- Ti2Ni (Fd-3m): r²SCAN shear modulus 50.5 GPa, Young's modulus 136 GPa, Poisson ratio 0.35, density 5.78 g/cm³, hydrostatic bulk modulus 151 GPa, universal anisotropy index 0.05
- ordered SrGa0.5Al0.5 (#11): r²SCAN shear modulus 17.5 GPa, Young's modulus 44.1 GPa, Poisson ratio 0.26, density 3.47 g/cm³, hydrostatic bulk modulus 30.1 GPa, universal anisotropy index 1.4
- Co2RhGa4 intermetallic (#139): r²SCAN shear modulus 72 GPa, Young's modulus 187 GPa
- ScRuAgIn (F-43m): r²SCAN shear modulus 25.9 GPa, Young's modulus 72.9 GPa, Poisson ratio 0.41, density 8.69 g/cm³, hydrostatic bulk modulus 130 GPa, universal anisotropy index 13